DFT results

Rb2UOCl5 (space group I4mm)
functional: r2SCAN+U
electron density-of-states effective mass: 14 m₀
effective density of states in the conduction band at 300 K: 1.3e+21 per cm³
E(next same-spin CB) − E(lowest CB): 0.00 eV
absolute energy difference between the majority- and minority-spin conduction band edges: 0.53 eV
hole density-of-states effective mass: 26 m₀
N_V (300 K): 3.3e+21 per cm³

CsCd₂VCl₈ (space group No. 2)
functional: r2SCAN+U+rVV10
electron density-of-states effective mass: 6.2 m₀
effective density of states in the conduction band at 300 K: 3.9e+20 per cm³
E(next same-spin CB) − E(lowest CB): 1.19 eV
hole mass: 18 m₀
hole density-of-states effective mass: 11 m₀
N_V (300 K): 9.2e+20 per cm³

NbSbO4 (space group Pnna)
functional: r2SCAN meta-GGA
electron density-of-states effective mass: 2.9 m₀
effective density of states in the conduction band at 300 K: 1.3e+20 per cm³
energy separation between the two lowest conduction bands: 0.00 eV
hole mass: 3.0 m₀
hole density-of-states effective mass: 4.8 m₀
N_V (300 K): 2.7e+20 per cm³

Cs₂ScInI₆ (space group No. 225)
functional: r2SCAN+rVV10
electron density-of-states effective mass: 10 m₀
effective density of states in the conduction band at 300 K: 8.2e+20 per cm³
energy separation between the two lowest conduction bands: 0.00 eV
hole mass: 0.58 m₀
hole density-of-states effective mass: 1.3 m₀
N_V (300 K): 3.9e+19 per cm³